Task: estimate the r2SCAN meta-GGA result for tetragonal NaPd4Si4 [I422, #97].
Answer: total spin moment 0.00 μB per formula unit

Q: What does BEEF-vdW give for monoclinic CrMnRu2 [C2/m, #12] (remark: another spin order may be lower)?
A: The total spin moment is 4.94 μB per formula unit.

Task: estimate the r2SCAN meta-GGA result for orthorhombic Mg2MnN3 [Cmc21, #36].
Answer: total spin moment 0.00 μB per formula unit

Task: estimate the HSE06 hybrid DFT result for tetragonal Nd2ThO4Te [P4/mmm, #123] (remark: 4f moments left out).
Answer: total spin moment 0.00 μB per formula unit

Task: estimate the WC result for orthorhombic MoFeCu2 [Pmmm, #47].
Answer: total spin moment 0.00 μB per formula unit

Task: estimate the DFT (PBEsol) result for hexagonal CeOF [P63/mmc, #194] (remark: another spin order may be lower).
Answer: total spin moment 1.00 μB per formula unit

Q: What does WC give for cubic MnIn [Pm-3m, #221] (remark: not the ground state)?
A: The total spin moment is 0.00 μB per formula unit.

Task: estimate the DFT (PBEsol) result for V4AlC4 [I4/m].
Answer: total spin moment 0.00 μB per formula unit